Zn5SeS4 (I-4m2), point defect Pr(Zn), Wyckoff 4e, x = 0, y = 0, z = 0.4 | r2SCAN with HSE06 band edges (remark: 4f levels left out) | E(1+/0) - E_VBM 3.01 eV | E_CBM - E(1+/0) 0.03 eV
ZnAlAsSe (R3m), (11-20) surface plane | DFT (r2SCAN) | surface IP 5.78 eV
Cs2AgPmI6 (P-3m1) | r2SCAN+rVV10 (remark: 4f levels left out) | calculated energy band gap 2.69 eV
Ca2InGa (P4/mmm) | DFT (r2SCAN) | volume-normalised absorption cross-section of a small spherical particle in water over 400–700 nm 25 μm²/μm³ | volume-normalised absorption cross-section of a small spherical particle in water over 700–1350 nm 5.4 μm²/μm³